Task: estimate the r2SCAN+rVV10 result for CsNaPdBi2 (Cmcm).
Answer: formation energy -0.44 eV/atom

Q: What does r2SCAN+rVV10 give for RbPrSe4 (P4/nbm)?
A: The formation energy is -1.38 eV/atom.

Task: estimate the MACE-MPA-0 (machine-learned potential) result for GaB2P3 (Imm2).
Answer: formation energy -0.22 eV/atom

Q: What does BEEF-vdW give for NaPdTl2F6 (I4/mmm) (remark: doubtful: it includes the strain energy of another functional's geometry)?
A: The formation energy is -1.91 eV/atom.

Q: What does MACE-MPA-0 (machine-learned potential) give for Cs2RuI6 (Fm-3m)?
A: The formation energy is -0.92 eV/atom.

Q: What does r2SCAN+D3(BJ) give for VS2IBr (P-1)?
A: The formation energy is -0.85 eV/atom.

Q: What does HSE06 give for LaIr2Zn2 (I4/mmm)?
A: The formation energy is -0.46 eV/atom.

Task: estimate the LDA result for γ-CuBr (F-43m).
Answer: formation energy -0.21 eV/atom
When it is measured, the formation enthalpy is -25 kcal/mol (298 K).

Task: estimate the r2SCAN result for Ti10CuSn6 (P-31m).
Answer: formation energy -0.37 eV/atom

Q: What does PET-OMAD-S (machine-learned potential) give for V2In (I4/mmm)?
A: The formation energy is 0.05 eV/atom.

Q: What does PBEsol give for Rh6Pt (C2/m)?
A: The formation energy is -0.01 eV/atom.

Task: estimate the rVV10 result for FeO (Fm-3m).
Answer: formation energy -1.01 eV/atom
Experimentally, FeO (Fm-3m) has a formation enthalpy of -271.9 kJ/mol (298 K).